Computed values

K2NiF4-type O4Sr2Zr | a learned potential, harmonic, on a structure that the potential relaxed and DFT didn't | minimum optical mode frequency at Γ from a machine-learning force field (MLFF, imaginary modes negative): 48 1/cm | highest Γ-point phonon frequency without LO-TO splitting (machine-learning potential): 619 1/cm | MLIP-predicted frequency of the softest cell-doubling mode (negative for an unstable mode): -127 1/cm | largest imaginary phonon frequency from a machine-learning potential (given as negative, 0 if none): -127 1/cm | phonon ω_max (MLIP): 869 1/cm
AgBe2S4Sc [R3m, no. 160] | a learned potential, harmonic, on a structure that the potential relaxed and DFT didn't | minimum optical mode frequency at Γ from a machine-learning force field (MLFF, imaginary modes negative): -33 1/cm | highest Γ-point phonon frequency without LO-TO splitting (machine-learning potential): 638 1/cm | MLIP-predicted frequency of the softest cell-doubling mode (negative for an unstable mode): -30 1/cm | largest imaginary phonon frequency from a machine-learning potential (given as negative, 0 if none): -33 1/cm | phonon ω_max (MLIP): 664 1/cm
HK2NbO4 [Cm, no. 8] | a learned potential, harmonic, on a structure that the potential relaxed and DFT didn't | minimum optical mode frequency at Γ from a machine-learning force field (MLFF, imaginary modes negative): -178 1/cm | highest Γ-point phonon frequency without LO-TO splitting (machine-learning potential): 3878 1/cm | MLIP-predicted frequency of the softest cell-doubling mode (negative for an unstable mode): -177 1/cm | largest imaginary phonon frequency from a machine-learning potential (given as negative, 0 if none): -178 1/cm | phonon ω_max (MLIP): 3879 1/cm
Be2Gd2O5 [C2/c, no. 15] | a learned potential, harmonic, on a structure that the potential relaxed and DFT didn't | minimum optical mode frequency at Γ from a machine-learning force field (MLFF, imaginary modes negative): -75 1/cm | highest Γ-point phonon frequency without LO-TO splitting (machine-learning potential): 876 1/cm | MLIP-predicted frequency of the softest cell-doubling mode (negative for an unstable mode): -84 1/cm | largest imaginary phonon frequency from a machine-learning potential (given as negative, 0 if none): -84 1/cm | phonon ω_max (MLIP): 924 1/cm
Bi2O2S (bismuth oxysulfide) [P-3, no. 147] | a learned potential, harmonic, on a structure that the potential relaxed and DFT didn't | minimum optical mode frequency at Γ from a machine-learning force field (MLFF, imaginary modes negative): 29 1/cm | highest Γ-point phonon frequency without LO-TO splitting (machine-learning potential): 549 1/cm | MLIP-predicted frequency of the softest cell-doubling mode (negative for an unstable mode): 10 1/cm | largest imaginary phonon frequency from a machine-learning potential (given as negative, 0 if none): 0 1/cm | phonon ω_max (MLIP): 566 1/cm | average phonon frequency from a machine-learning interatomic potential: 212 1/cm
BaGeNNi [P4/nmm, no. 129], element: N | a learned potential, harmonic, on a structure that the potential relaxed and DFT didn't | minimum optical mode frequency at Γ from a machine-learning force field (MLFF, imaginary modes negative): 71 1/cm | highest Γ-point phonon frequency without LO-TO splitting (machine-learning potential): 720 1/cm | MLIP-predicted frequency of the softest cell-doubling mode (negative for an unstable mode): 41 1/cm | largest imaginary phonon frequency from a machine-learning potential (given as negative, 0 if none): 0 1/cm | phonon ω_max (MLIP): 720 1/cm | average phonon frequency from a machine-learning interatomic potential: 206 1/cm
CaAg2Ge2 [I4/mmm], element: Ca | a learned potential, harmonic, on a structure that the potential relaxed and DFT didn't | minimum optical mode frequency at Γ from a machine-learning force field (MLFF, imaginary modes negative): 72 1/cm | highest Γ-point phonon frequency without LO-TO splitting (machine-learning potential): 255 1/cm | MLIP-predicted frequency of the softest cell-doubling mode (negative for an unstable mode): 51 1/cm | largest imaginary phonon frequency from a machine-learning potential (given as negative, 0 if none): 0 1/cm | phonon ω_max (MLIP): 266 1/cm | average phonon frequency from a machine-learning interatomic potential: 131 1/cm
HgS2Sr [I-42d, no. 122], element: Sr | PET-MAD, harmonic (on a structure that the potential relaxed and DFT didn't) | minimum optical mode frequency at Γ from a machine-learning force field (MLFF, imaginary modes negative): 35 1/cm | highest Γ-point phonon frequency without LO-TO splitting (machine-learning potential): 263 1/cm | MLIP-predicted frequency of the softest cell-doubling mode (negative for an unstable mode): -17 1/cm | largest imaginary phonon frequency from a machine-learning potential (given as negative, 0 if none): -24 1/cm | phonon ω_max (MLIP): 288 1/cm
Co4Li3MgO8 [R-3m, no. 166] | PET-OMat, harmonic, on a structure that the potential relaxed and DFT didn't | minimum optical mode frequency at Γ from a machine-learning force field (MLFF, imaginary modes negative): 175 1/cm | highest Γ-point phonon frequency without LO-TO splitting (machine-learning potential): 561 1/cm | MLIP-predicted frequency of the softest cell-doubling mode (negative for an unstable mode): 81 1/cm | largest imaginary phonon frequency from a machine-learning potential (given as negative, 0 if none): 0 1/cm | phonon ω_max (MLIP): 607 1/cm | average phonon frequency from a machine-learning interatomic potential: 371 1/cm
PbSeTh [P4/nmm, no. 129] | PET-MAD, harmonic, on a structure that the potential relaxed and DFT didn't | minimum optical mode frequency at Γ from a machine-learning force field (MLFF, imaginary modes negative): 45 1/cm | highest Γ-point phonon frequency without LO-TO splitting (machine-learning potential): 148 1/cm | MLIP-predicted frequency of the softest cell-doubling mode (negative for an unstable mode): 17 1/cm | largest imaginary phonon frequency from a machine-learning potential (given as negative, 0 if none): 0 1/cm | phonon ω_max (MLIP): 154 1/cm | average phonon frequency from a machine-learning interatomic potential: 97 1/cm
BaBiCdH [P3m1, no. 156], element: Ba | a learned potential, harmonic, on a structure that the potential relaxed and DFT didn't | minimum optical mode frequency at Γ from a machine-learning force field (MLFF, imaginary modes negative): 81 1/cm | highest Γ-point phonon frequency without LO-TO splitting (machine-learning potential): 1101 1/cm | MLIP-predicted frequency of the softest cell-doubling mode (negative for an unstable mode): 34 1/cm | largest imaginary phonon frequency from a machine-learning potential (given as negative, 0 if none): 0 1/cm | phonon ω_max (MLIP): 1183 1/cm | average phonon frequency from a machine-learning interatomic potential: 266 1/cm
PdH3 [Pm-3m] | PET-MAD, harmonic (on a structure that the potential relaxed and DFT didn't) | minimum optical mode frequency at Γ from a machine-learning force field (MLFF, imaginary modes negative): -225 1/cm | highest Γ-point phonon frequency without LO-TO splitting (machine-learning potential): 1525 1/cm | MLIP-predicted frequency of the softest cell-doubling mode (negative for an unstable mode): -428 1/cm | largest imaginary phonon frequency from a machine-learning potential (given as negative, 0 if none): -428 1/cm | phonon ω_max (MLIP): 1895 1/cm